Calculated properties

r2SCAN+rVV10 gives C13H16N2S (space group P-1) an EFG V_zz (S) of 21.6 ×10²¹ V/m², a (V_xx − V_yy)/V_zz at the S site of 0.56, a magnitude of C_Q(S) of 36.3 MHz and a highest-frequency S NQR line of 19.1 MHz.
r2SCAN+rVV10 predicts that cesium yttrium magnesium iodide (CsYMgI₆) (space group P312) has an EFG V_zz (Cs) of -4.42 ×10²¹ V/m², a (V_xx − V_yy)/V_zz at the Cs site of 0.00, a magnitude of C_Q(Cs) of 0.367 MHz, a highest-frequency Cs NQR line of 0.079 MHz, an EFG V_zz (Y) of 0.139 ×10²¹ V/m² and a (V_xx − V_yy)/V_zz at the Y site of 0.00.
r2SCAN+rVV10 predicts that TlAgSbBr₅ (space group C2/c) has an EFG V_zz (Tl) of 9.65 ×10²¹ V/m², a (V_xx − V_yy)/V_zz at the Tl site of 1, an EFG V_zz (Ag) of -4.81 ×10²¹ V/m², a (V_xx − V_yy)/V_zz at the Ag site of 0.53, an EFG V_zz (Sb) of 5.82 ×10²¹ V/m² and a (V_xx − V_yy)/V_zz at the Sb site of 0.93.
DFT (r2SCAN) predicts that NbPtAu intermetallic (space group Cmcm) has an EFG V_zz (Nb) of -4.31 ×10²¹ V/m², a (V_xx − V_yy)/V_zz at the Nb site of 0.53, a magnitude of C_Q(Nb) of 33.4 MHz and a highest-frequency Nb NQR line of 5.43 MHz.
DFT (r2SCAN) predicts that Au₅In₂Ga intermetallic (space group P1) has an EFG V_zz (Ga) of -7.16 ×10²¹ V/m², a (V_xx − V_yy)/V_zz at the Ga site of 0.07, a magnitude of C_Q(Ga) of 29.6 MHz and a highest-frequency Ga NQR line of 14.8 MHz.
DFT (r2SCAN) gives La₃Zn intermetallic (space group Immm) an EFG V_zz (Zn) of 1.31 ×10²¹ V/m², a (V_xx − V_yy)/V_zz at the Zn site of 0.48, a magnitude of C_Q(Zn) of 3.87 MHz and a highest-frequency Zn NQR line of 1.12 MHz.
r2SCAN+U gives Na₃Mn₂SbO₆ (space group C2/m) an EFG V_zz (Mn) of 3.02 ×10²¹ V/m², a (V_xx − V_yy)/V_zz at the Mn site of 0.15, a magnitude of C_Q(Mn) of 24.1 MHz, a highest-frequency Mn NQR line of 7.20 MHz, an EFG V_zz (Sb) of 1.77 ×10²¹ V/m² and a (V_xx − V_yy)/V_zz at the Sb site of 0.92.
DFT (r2SCAN) predicts that Ca3Pt7Al2 (space group R-3m) has an EFG V_zz (Al) of -3.23 ×10²¹ V/m², a (V_xx − V_yy)/V_zz at the Al site of 0.00, a magnitude of C_Q(Al) of 11.5 MHz and a highest-frequency Al NQR line of 3.44 MHz.
r2SCAN+rVV10 gives Sr₈RhPd₂ intermetallic (space group C2/m) an EFG V_zz (Rh) of 2.14 ×10²¹ V/m², a (V_xx − V_yy)/V_zz at the Rh site of 0.56, an EFG V_zz (Pd) of 6.25 ×10²¹ V/m², a (V_xx − V_yy)/V_zz at the Pd site of 0.55, a magnitude of C_Q(Pd) of 99.7 MHz and a highest-frequency Pd NQR line of 28.4 MHz.
DFT (r2SCAN) gives Nb₂Fe₃Sn intermetallic (space group P6₃/mmc) an EFG V_zz (Nb) of -3.02 ×10²¹ V/m², a (V_xx − V_yy)/V_zz at the Nb site of 0.00, a magnitude of C_Q(Nb) of 23.4 MHz, a highest-frequency Nb NQR line of 3.90 MHz, an EFG V_zz (Fe) of -4.28 ×10²¹ V/m² and a (V_xx − V_yy)/V_zz at the Fe site of 0.63.
r2SCAN+rVV10 gives silver lead thorium bromide (Ag₂PbThBr₈) (space group P-1) an EFG V_zz (Ag) of -9.53 ×10²¹ V/m², a (V_xx − V_yy)/V_zz at the Ag site of 0.45, an EFG V_zz (Pb) of -19.4 ×10²¹ V/m², a (V_xx − V_yy)/V_zz at the Pb site of 0.61, an EFG V_zz (Th) of 15.8 ×10²¹ V/m² and a (V_xx − V_yy)/V_zz at the Th site of 0.78.
r2SCAN+U predicts that indium uranium bromide (InUBr₆) (space group R-3) has an EFG V_zz (In) of 0.23 ×10²¹ V/m², a (V_xx − V_yy)/V_zz at the In site of 0.17, a magnitude of C_Q(In) of 4.22 MHz, a highest-frequency In NQR line of 0.701 MHz, an EFG V_zz (Br) of 14.1 ×10²¹ V/m² and a (V_xx − V_yy)/V_zz at the Br site of 0.39.
r2SCAN+rVV10 gives cesium rubidium sodium arsenide (CsRbNaAs) (space group P-3m1) an EFG V_zz (Cs) of -0.99 ×10²¹ V/m², a (V_xx − V_yy)/V_zz at the Cs site of 0.00, a magnitude of C_Q(Cs) of 0.082 MHz, a highest-frequency Cs NQR line of 0.018 MHz, an EFG V_zz (Rb) of -1.42 ×10²¹ V/m² and a (V_xx − V_yy)/V_zz at the Rb site of 0.00.
DFT (r2SCAN) gives strontium rhodium iridium antimonide (Sr₂RhIr₃Sb₄) (space group P-4m2) an EFG V_zz (Sr) of 1.41 ×10²¹ V/m², a (V_xx − V_yy)/V_zz at the Sr site of 0.50, a magnitude of C_Q(Sr) of 10.4 MHz, a highest-frequency Sr NQR line of 1.70 MHz and a (V_xx − V_yy)/V_zz at the Rh site of 0.00.
DFT (r2SCAN) predicts that thallium copper hafnium sulfide (TlCuHfS₃) (space group Cmcm) has an EFG V_zz (Hf) of 7.43 ×10²¹ V/m², a (V_xx − V_yy)/V_zz at the Hf site of 0.07, a magnitude of C_Q(Hf) of 606 MHz and a highest-frequency Hf NQR line of 130 MHz.
DFT (r2SCAN) predicts that Nb₆MoNi intermetallic (space group I4/mmm) has an EFG V_zz (Mo) of -14.6 ×10²¹ V/m², a (V_xx − V_yy)/V_zz at the Mo site of 0.00, a magnitude of C_Q(Mo) of 7.78 MHz, a highest-frequency Mo NQR line of 2.33 MHz, an EFG V_zz (Ni) of -2.16 ×10²¹ V/m² and a (V_xx − V_yy)/V_zz at the Ni site of 0.00.
DFT (r2SCAN) gives AcPdPt₂Ga₂ intermetallic (space group P-3m1) an EFG V_zz (Ac) of -29.2 ×10²¹ V/m², a (V_xx − V_yy)/V_zz at the Ac site of 0.00 and a (V_xx − V_yy)/V_zz at the Pd site of 0.00.
DFT (r2SCAN) gives Ca₄ScAg₅ intermetallic (space group P4/mmm) an EFG V_zz (Sc) of 1.46 ×10²¹ V/m², a (V_xx − V_yy)/V_zz at the Sc site of 0.00, a magnitude of C_Q(Sc) of 7.77 MHz and a highest-frequency Sc NQR line of 1.66 MHz.
r2SCAN+U gives cesium lithium uranium iodide (CsLiUI₆) (space group P-31c) an EFG V_zz (Cs) of -4.05 ×10²¹ V/m², a (V_xx − V_yy)/V_zz at the Cs site of 0.00, a magnitude of C_Q(Cs) of 0.336 MHz, a highest-frequency Cs NQR line of 0.072 MHz, an EFG V_zz (Li) of 0.00 ×10²¹ V/m² and an EFG V_zz (I) of 14.2 ×10²¹ V/m².
r2SCAN+rVV10 gives SnGe₄Te₅ (space group Immm) an EFG V_zz (Sn) of -4.11 ×10²¹ V/m².
DFT (r2SCAN) gives cesium potassium aluminum fluoride (Cs₂KAl₃F₁₂) (space group R-3m) an EFG V_zz (Cs) of -5.10 ×10²¹ V/m², a (V_xx − V_yy)/V_zz at the Cs site of 0.00, a magnitude of C_Q(Cs) of 0.423 MHz, a highest-frequency Cs NQR line of 0.091 MHz, an EFG V_zz (K) of 0.92 ×10²¹ V/m² and a (V_xx − V_yy)/V_zz at the K site of 0.00.
r2SCAN+U gives barium manganese carbonate (space group R-3) an EFG V_zz (Ba) of 2.12 ×10²¹ V/m², a (V_xx − V_yy)/V_zz at the Ba site of 0.00, a magnitude of C_Q(Ba) of 12.1 MHz, a highest-frequency Ba NQR line of 6.04 MHz, an EFG V_zz (Mn) of -0.18 ×10²¹ V/m² and a (V_xx − V_yy)/V_zz at the Mn site of 0.09.
DFT (r2SCAN) gives Ca₁₆Mg₁₂Zn intermetallic (space group Cm) an EFG V_zz (Zn) of 1.10 ×10²¹ V/m², a (V_xx − V_yy)/V_zz at the Zn site of 0.74, a magnitude of C_Q(Zn) of 3.24 MHz and a highest-frequency Zn NQR line of 0.893 MHz.
DFT (r2SCAN) gives lanthanum rhodium tin phosphide (LaRh₂SnP) (space group P4/nmm) an EFG V_zz (P) of -2.73 ×10²¹ V/m² and a (V_xx − V_yy)/V_zz at the P site of 0.00.